Simulation summary

Formula  Symmetry  Theory  Mean Cu-site bond distance (CN = 6) [Å]
monoclinic CuBi2F8  C2/m, No. 12  HSE  2.025